Task: estimate the r2SCAN+rVV10 result for Sn5Tl4Sb8Se24 (space group #12).
Answer: absorption of a small sphere in water (400 to 700 nm) 5.9 μm²/μm³ and absorption of a small sphere in water (700 to 1350 nm) 1.5 μm²/μm³

Q: What does r²SCAN give for GaAg3La (space group #63)?
A: The absorption of a small sphere in water (400 to 700 nm) is 29 μm²/μm³ and the absorption of a small sphere in water (700 to 1350 nm) is 4.7 μm²/μm³.

Task: estimate the r²SCAN result for Rh3NbMg2 (space group #164).
Answer: absorption of a small sphere in water (400 to 700 nm) 11 μm²/μm³ and absorption of a small sphere in water (700 to 1350 nm) 5.2 μm²/μm³

Q: What does r²SCAN give for Ca2NiSn6 (space group Amm2)?
A: The absorption of a small sphere in water (400 to 700 nm) is 18 μm²/μm³ and the absorption of a small sphere in water (700 to 1350 nm) is 4.7 μm²/μm³.

Task: estimate the r²SCAN result for Nb2AuAgS4 (space group #164).
Answer: absorption of a small sphere in water (400 to 700 nm) 9.6 μm²/μm³ and absorption of a small sphere in water (700 to 1350 nm) 2.9 μm²/μm³

Task: estimate the r²SCAN result for Zn4Au2Mg3 (space group #12).
Answer: absorption of a small sphere in water (400 to 700 nm) 13 μm²/μm³ and absorption of a small sphere in water (700 to 1350 nm) 2.5 μm²/μm³

Task: estimate the r²SCAN result for Rh2NbZr3 (space group #123).
Answer: absorption of a small sphere in water (400 to 700 nm) 16 μm²/μm³ and absorption of a small sphere in water (700 to 1350 nm) 3.9 μm²/μm³

Q: What does r²SCAN give for Ga4Ni2Co (space group #139)?
A: The absorption of a small sphere in water (400 to 700 nm) is 20 μm²/μm³ and the absorption of a small sphere in water (700 to 1350 nm) is 8.2 μm²/μm³.

Task: estimate the r2SCAN+rVV10 result for BiSn2Sb2 (space group #166).
Answer: absorption of a small sphere in water (400 to 700 nm) 3.9 μm²/μm³ and absorption of a small sphere in water (700 to 1350 nm) 0.93 μm²/μm³

Task: estimate the r²SCAN result for In2Mg3Ca4 (space group #164).
Answer: absorption of a small sphere in water (400 to 700 nm) 24 μm²/μm³ and absorption of a small sphere in water (700 to 1350 nm) 5.5 μm²/μm³

Task: estimate the r²SCAN result for Pt6Rh2Ta (space group #136).
Answer: absorption of a small sphere in water (400 to 700 nm) 9.7 μm²/μm³ and absorption of a small sphere in water (700 to 1350 nm) 3.2 μm²/μm³

Task: estimate the r²SCAN result for Mo2W3V2 (space group #12).
Answer: absorption of a small sphere in water (400 to 700 nm) 11 μm²/μm³ and absorption of a small sphere in water (700 to 1350 nm) 4.0 μm²/μm³